DFT results

AlGa2InP4 (Pm, no. 6) by GFN1-xTB (tight binding) → conventional cell volume 183.2 Å³, number of atoms in the cell 8
Hg3CdSTe3 (R3m, no. 160) by MS0 → conventional cell volume (hexagonal axes) 772.6 Å³, number of formula units Z 3